Li4Mn8Fe3GaO16 in #115 by r²SCAN+U → magnetisation with spins free to turn 0.22 T, net moment per magnetic atom with spins free to turn 0.66 μB